| compound | symmetry | case | theory | minimum optical phonon frequency ω<sub>min</sub> at the Γ point (imaginary modes negative) [cm⁻¹] |
|---|---|---|---|---|
| orthorhombic Ba<sub>2</sub>BiInS<sub>5</sub> | Cmc2<sub>1</sub> | - | PET-MAD-S 1.6 (machine-learned potential) | 34.00 |
| orthorhombic Ru<sub>2</sub>CuAl<sub>3</sub> | Cmmm | - | SevenNet-l3i5 (machine-learned potential) | 116.9 |
| tetragonal Ca<sub>4</sub>Zn | I4/m | on the lattice of Sr4Zn | DFT (r2SCAN) | 59.28 |
| orthorhombic In<sub>3</sub>AlP<sub>2</sub>Sb<sub>2</sub> | Pmm2 | on the lattice of In3AlAs2Sb2 | DFT (r2SCAN) | 40.83 |